Formula & Symmetry & Case & Functional & Remark & Result \\
\hline
intermetallic MnCoNi14 & Amm2, no. 38 & -3.6% axial strain in the [010] direction & GGA-PBEsol & - & density of states within about 0.4 eV of the Fermi energy 1.453 states/eV per atom; spin polarization around the Fermi energy -48.10 %; maximum atom-resolved spin moment 2.838 Bohr magnetons; E_strained − E_unstrained 14.89 meV/atom; uniaxial stress σ (positive in tension) -13.34 GPa \\
Ga6N2As3Sb & Pmm2, no. 25 & - & TASK & - & density of states within about 0.4 eV of the Fermi energy 0.052 states/eV per atom \\
MnCo2Sn & Fm-3m & Cd substituting for Sn, 12.5% Cd & GGA-PBEsol & doubtful & density of states within about 0.4 eV of the Fermi energy 0.545 states/eV per atom; spin polarization around the Fermi energy 41.25 % \\
intermetallic Co7Ga & Fm-3m, no. 225 & Zn on the Ga site (ZnGa), 1 out of 4 & r²SCAN+rVV10 & - & density of states within about 0.4 eV of the Fermi energy 0.799 states/eV per atom; spin polarization around the Fermi energy -66.66 %; M_tot per cell 48.3 Bohr magnetons; maximum atom-resolved spin moment 1.940 Bohr magnetons \\
molybdenum zirconium nitride MoZr5N5 & C2/m, no. 12 & - & r²SCAN & - & density of states within about 0.4 eV of the Fermi energy 0.488 states/eV per atom \\
intermetallic RhCuAl & Fmmm, no. 69 & - & vdW-DF & - & density of states within about 0.4 eV of the Fermi energy 0.380 states/eV per atom \\
potassium vanadium bromide K2VBr6 & Fm-3m, no. 225 & neutral missing K atom (Va_K), 36-site supercell & r²SCAN & doubtful & density of states within about 0.4 eV of the Fermi energy 0.429 states/eV per atom \\
Ba3Ta4O12 & Im-3m & S substituting for O, 4.17% S & HSE & - & density of states within about 0.4 eV of the Fermi energy 0.157 states/eV per atom \\
intermetallic Au2AgSn & P4/mmm, no. 123 & neutral missing Au atom (VAu), 32-site supercell & vdW-DF-cx & - & density of states within about 0.4 eV of the Fermi energy 0.316 states/eV per atom \\
ZrGaSe & P4/nmm & - & GAM & - & density of states within about 0.4 eV of the Fermi energy 0.499 states/eV per atom \\
ZrTiMo2Mg2C2 & P3m1, no. 156 & 2/2 SL & OFR2 & - & density of states within about 0.4 eV of the Fermi energy 0.692 states/eV per atom \\
zirconium tantalum aluminum carbide ZrTa3Al2C2 & P3m1, no. 156 & neutral missing Zr atom (VZr), 32-site supercell & HSE & - & density of states within about 0.4 eV of the Fermi energy 0.247 states/eV per atom \\
Ca2MnPd3As4 & P-4m2 & neutral Mn-on-Pd antisite (4-fold site), 30-atom cell & r²SCAN & - & density of states within about 0.4 eV of the Fermi energy 0.311 states/eV per atom; spin polarization around the Fermi energy 6.11 %; M_tot per cell 16.81 Bohr magnetons; maximum atom-resolved spin moment 4.183 Bohr magnetons \\
SnPt3Se8 & P-3m1 & Nb substituting for Pt (site 1 of 2), 1 in 9 & rVV10 & - & density of states within about 0.4 eV of the Fermi energy 0.272 states/eV per atom \\
intermetallic AuCuAl & Ama2, no. 40 & - & DFT-LDA & doubtful & density of states within about 0.4 eV of the Fermi energy 0.247 states/eV per atom \\
Pt3TeS3Se2 & P3m1, no. 156 & - & MS0 & - & density of states within about 0.4 eV of the Fermi energy 0.170 states/eV per atom \\